compound  symmetry  system  method  remark  result  measured
MgBaSi  P4/nmm  electrons as charge carriers  r2SCAN+SOC  The undoped crystal's own electrons and holes change the coefficient by 10 μV/K or more up to 10²⁰ per cm³ at 300 K, up to 10²⁰ at 600 K and up to 10²⁰ at 900 K, and the second set's often at heavier doping and lower temperature too. Those values, of which some even have their sign reversed, hang on the overlap, and on giving electrons and holes the same relaxation time. r2SCAN can close a real gap. HSE06 gives these bands no gap  absolute Seebeck coefficient S(T = 900 K) at doping level N = 1e+18 cm⁻³ 22 uV/K; absolute Seebeck coefficient S(T = 900 K) at doping level N = 1e+19 cm⁻³ 21 uV/K; absolute Seebeck coefficient S(T = 900 K) at doping level N = 1e+20 cm⁻³ 13 uV/K; absolute Seebeck coefficient S(T = 900 K) at doping level N = 1e+21 cm⁻³ -52 uV/K  -
Sr2Zn2In3  Cmcm  -  r2SCAN meta-GGA  -  heat of formation -0.38 eV/atom  -
Lu4Li3Na3O9  R3m  -  HSE06 hybrid DFT  -  electronic contribution to the dielectric constant 3.20; lowest zone-centre optical mode frequency 19 cm^-1; highest zone-centre vibrational frequency including the LO shift 854 cm^-1  -
AgNa4At5  R-3m  -  r2SCAN+rVV10 shifted to the HSE06 gap  -  theoretical E_onset − Eg 0.52 eV; direct absorption edge (α = 10 μm⁻¹) 4.22 eV; absorption coefficient at 589 nm from direct transitions 0.00 per μm; photovoltaic efficiency limit of a 0.5 μm film from direct optical transitions 3.5 %  -
HgS  Pmmn  -  r2SCAN+SOC  -  band gap Eg including spin-orbit coupling (r2SCAN) 0.39 eV  HgS (α (trigonal)): band gap 2.0 eV
CaYGaGe  Amm2  -  r2SCAN meta-GGA  -  fractional change in magnetic moment per fractional change in volume -0.04; bulk modulus of elasticity 62.3 GPa  -
Nb6AcKCl18  R3  -  r2SCAN+rVV10  -  mean atoms-in-molecules (AIM) basin volume for K 22.6 Å3; mean atoms-in-molecules (AIM) basin volume for Ac 24.5 Å3; mean atoms-in-molecules (AIM) basin volume for Nb 13.7 Å3; mean atoms-in-molecules (AIM) basin volume for Cl 28.1 Å3  -
SnAlCo4Mn2  R-3m  -  optB88-vdW  -  density of electronic states g(E) within roughly 0.2 eV on either side of the Fermi level 0.425 states/eV per atom; spin polarisation in the vicinity of the Fermi level 82.15 %; highest spin magnetic moment among all atomic sites 2.881 Bohr magnetons  -
In3BAs3Sb  Pmm2  -  PET-MAD-S 1.6 (machine-learned potential)  without LO-TO splitting  highest-frequency Γ mode without LO–TO splitting 545 cm^-1  -
La6AsP2Te3  P-1  neutral P self-interstitial, 36-site supercell  SCAN+rVV10  -  density of electronic states g(E) within roughly 0.4 eV on either side of the Fermi level 0.395 states/eV per atom  -
Ni9InSb2  P-3m1  -  DFT (PBEsol)  -  lowest zone-centre optic mode frequency (negative when imaginary) 97.86 cm^-1  -
AlSrSiN3  P21  -  r2SCAN meta-GGA  -  mean atomic volume 12.2 Å^3/atom  -